Compound, Space group, Functional, Remark, Result
BaSbAsP, Cm, PBEsol, -, cell volume V 454.2 Å³; number of atoms in the cell 16; volume per atom 28.39 Å³
SnGeSi2O8, Immm, PBEsol, -, cell volume V (24 atoms) 223.4 Å³
Pb2ScUS6, P21/c, r²SCAN, -, cell volume V 486.2 Å³; number of formula units Z 2; volume per atom 24.31 Å³
HfRhNiCu, Pmmm, PBEsol, -, cell volume V 54.45 Å³; number of formula units Z 1
Ba2SrB2O6, R-3m, r²SCAN, -, cell volume V (hexagonal axes) 494.7 Å³; number of formula units Z 3; volume per atom 14.99 Å³
elemental silver, -, revPBE, -, cell volume V (4 atoms) 73.62 Å³
CaTiCu2Ge, I-4m2, revTPSS, -, cell volume V (Z = 2) 171.9 Å³; volume per atom 17.19 Å³
Cr2AlB, P63/mmc, mBEEF, -, cell volume V 88.61 Å³; number of atoms in the cell 8
platinum diantimonide, Fm-3m, BEEF-vdW, -, cell volume V 297.5 Å³; number of atoms in the cell 12
IrOs3Te8, R-3, r2SCAN+rVV10, -, "cell volume V (hexagonal axes, Z = 3) 794.9 Å³; volume per atom 22.08 Å³"
Ni3AuSn2, P6/mmm, r²SCAN, -, cell volume V (6 atoms) 99.99 Å³; volume per atom 16.67 Å³
lead(II) chloride, Fm-3m, HSE06, -, cell volume V (Z = 4) 346.2 Å³
SnPbSi4C2Ge4, Cm, PBEsol, doubtful: it relaxed to a cell whose proportions differ from the given one's by over 8%, cell volume V 475.2 Å³; number of formula units Z 2; volume per atom 19.80 Å³
AgScS2, R3m, PBE, -, "cell volume V (hexagonal axes, Z = 3) 253.5 Å³; volume per atom 21.12 Å³"
NaH2SI, Pmma, r2SCAN+rVV10, -, cell volume V (10 atoms) 233.7 Å³
SrPb, P4/mmm, r²SCAN, -, cell volume V (2 atoms) 67.62 Å³